Crystal, Space group, Theory, Magnetic moment per atom [μ_B/atom]
tetragonal barium manganese tetrafluoride (BaMnF4), I4/mcm, r2SCAN+U, 0.00
tetragonal CoCaN, P42/mmc, DFT (r2SCAN), 0.00
tetragonal Ag3Pd12Ti, P4/mmm, DFT (r2SCAN), 0.04
MnPdNi10, C2/m, DFT-PBEsol, 0.81